Calculated properties

| Formula | Space group | System | Functional | Remark | Result |
|---|---|---|---|---|---|
| Tl3AtBr2 | Immm | - | HSE06 | - | calculated band-gap energy 2.25 eV |
| barium hydroxybromide (Ba(OH)Br) | Pnma | (100)-oriented surface, terminated by H over Ba, from the bulk band edges | HSE06 | - | surface ionization potential (IP) 5.92 eV |
| rhodium hafnium telluride (RhHfTe4) | P2/m | - | r2SCAN+rVV10 | - | calculated band gap in the presence of spin-orbit coupling 0.00 eV |
| alpha′-Ag3In | Pm-3m | -0.5% uniaxial strain along [111] | r2SCAN | - | DOS within ~0.2 eV of EF 0.290 states/eV per atom; mean Fermi velocity ⟨vF⟩ 12.69 10⁵ m/s |
| manganese palladium phosphide (MnPdP) | P4/nmm | - | r2SCAN | metallic, and in good metals electrons carry most of the heat | K/G 3.21; longitudinal elastic wave velocity (vl) 5.24 km s⁻¹; shear wave velocity 2.46 km s⁻¹; vm 2.77 km s⁻¹; Debye characteristic temperature 347 K; minimum phonon thermal conductivity 1.0 W/(m K) |
| CsErS2 | R-3m | at 300 K | r2SCAN+rVV10 | - | lattice thermal conductivity κL 4.2 W/(m K); lattice contribution to thermal conductivity in the isotopically pure limit 4.2 W/(m K); lattice thermal conductivity at a grain size of 100 nm 2.9 W/(m K); phonon thermal diffusivity Dph 3.0 mm²/s; constant-volume heat capacity 1.40 MJ/(m³ K); anharmonic phonon linewidth as a percentage of phonon frequency (weighted by heat capacity) 1.7 |
| ZrS2 | R-3m | - | rVV10 | - | V/N 23.3 Å³ per atom |
| intermetallic Pd2Zn13 | C2/m | - | r2SCAN | - | worst-axis ρ0λ 21.3 ×10⁻¹⁶ Ω m² |
| intermetallic LiCo5Al6 | Cmmm | - | r2SCAN | - | Im ε_inter at ħω = 3 eV 7.5; Im ε_inter at ħω = 5 eV 10 |
| BaZr3O4F6 | Fm-3m | - | r2SCAN | - | ν of the strongest IR band 362 cm-1; IR intensity of the most intense mode 4793 km/mol; total IR intensity 8877 km/mol; wavenumber of the highest-lying longitudinal polar phonon 659 cm-1 |
| intermetallic CoPtNi2 | P4/mmm | Ni-site Fe (Fe_Ni), 6.25% Fe doping | r2SCAN | - | DOS within ~0.4 eV of EF 0.934 states/eV per atom; spin polarization near the Fermi level -71.25 %; total spin magnetic moment of the cell 34.22 μB; maximum site-projected spin moment 3.120 μB |
| SrFe3(P2O7)2 | P21/c | temp. 600 K | r2SCAN+U | - | 50% quantile of the κL-weighted phonon frequency distribution 60 cm-1; 90% quantile of the κL-weighted phonon frequency distribution 199 cm-1 |
| AgCuAs2Se4 | Fmm2 | - | r2SCAN+rVV10 | - | worst-axis ρ0λ 146 ×10⁻¹⁶ Ω m² |
| InMoO4 | P21/c | - | r2SCAN+U | - | saturation magnetisation μ_0M_s 0.16 T |
| NiTa on an amorphous hafnium silicate substrate | - | - | r2SCAN with HSE06 band edges | a learned potential made the glass; doubtful | p-type SBH 4.492 eV |
| intermetallic CuZn2Al6 | P-62m | - | r2SCAN | - | V/N 15.1 Å³ per atom |
| sodium zinc indium telluride (NaZn2InTe4) | I-42m | - | HSE06 | - | calculated band-gap energy 1.92 eV |
| ZrIn2Ga | I4/mmm | at 0.5 GPa | PBEsol | - | lowest zone-centre optic mode frequency (negative when imaginary) 89.14 cm-1 |
| Heusler Co2TiGa | - | - | r2SCAN | - | compression modulus 176 GPa |
| Sr2Ni2In3Sn3 | C2 | - | HSE06 | - | V/N 24.4 Å³ per atom |
| copper mercury indium selenide (CuHg2InSe4) | I-4 | (001) in-plane biaxial strain of +1% | SevenNet-0 (machine-learned potential) | - | lowest zone-centre optic mode frequency (negative when imaginary) 25.53 cm-1 |
| yttrium zinc telluride (Y2Zn2Te) | R-3m | - | r2SCAN | - | free-carrier plasma frequency 3.22 eV; rms band velocity at the Fermi level 3.50 ×10⁵ m/s; ρ0λ product 18.9 ×10⁻¹⁶ Ω m²; minimum plasma energy ħω_p 2.54 eV; maximum Drude plasma frequency 3.52 eV; ρ × λ (best axis) 16.1 ×10⁻¹⁶ Ω m² |
| Zr2NbTe4 | C2/m | - | r2SCAN+rVV10 | - | absolute value of the spin moment μS at the Nb site (SOC included) 1.26 μB |
| niobium ruthenium boride (Nb3Ru5B2) | P4/mbm | - | r2SCAN | - | V/N 13.3 Å³ per atom |
| intermetallic Y3Mg3Pt2Cu | P-62m | - | r2SCAN | - | dip position in the reflection spectrum 420 nm; reflectivity at the dip wavelength 45 % |
| Pd6SbTe2 | I4mm | - | r2SCAN | - | Im ε_inter at ħω = 3 eV 7.4; Im ε_inter at ħω = 5 eV 6.1 |
| beta-magnesium sulfate(110) | - | terminated by O over O, from the bulk band edges | HSE06 | - | surface ionization potential (IP) 9.55 eV |
| intermetallic SrY8 | Fmmm | - | r2SCAN | - | 44 component of the elastic stiffness tensor in Voigt notation 29.9 GPa; 55 component of the elastic stiffness tensor in Voigt notation 28.6 GPa; 66 component of the elastic stiffness tensor in Voigt notation 32.2 GPa |
| intermetallic Ti2V11 | R-3m | neutral vacant vanadium site (Va_V) (6-fold site), supercell size: 52 atoms, chemical potential limit: V-rich | PET-OMAD-S (machine-learned potential) | - | formation enthalpy 0.85 eV |
| sodium molybdenum nitride (Na3MoN3) | Cc | - | r2SCAN | - | hole effective mass at 8° from the normal to the ab plane 2.7 m₀; hole mass 8° off the a-axis 8.7 m₀; hole effective mass along [010] 11 m₀ |
| strontium indium tin oxide (Sr2InSnO6) | P21/c | - | r2SCAN | - | absolute value of the spin moment μS at the O site (SOC included) 0.16 μB; spin contribution to the total magnetic moment with SOC 1.00 μB per formula unit |
| intermetallic LaRhGa6 | P4/mmm | - | r2SCAN, with independent particles | - | film k at 193 nm 2.32; film RI at 193 nm 1.16; absorber thickness for OD = 3 at λ = 193 nm 48 nm |